Q: What does dielectric-dependent PBE0 give for an Al₀.₆Mg₀.₄O₁.₁₁N₀.₁₂ gate dielectric on gallium nitride (remark: a learned potential made the glass)?
A: The calculated band gap of the dielectric is 5.905 eV.

Task: estimate the dielectric-dependent PBE0 result for amorphous P0.6Ti0.4O2.3 on 4H-SiC (remark: a learned potential made the glass).
Answer: calculated band gap of the dielectric 6.308 eV